DFT results

At the r2SCAN meta-GGA level, the (100) surface plane of cubic TiTa3C4 (space group Pm-3m, #221) shows an adsorption energy of whole H2O in r2SCAN of -0.69 eV. According to r2SCAN meta-GGA, the (100) surface plane of rock-salt nickel oxide has an adsorption energy of whole H2O in r2SCAN of -0.61 eV.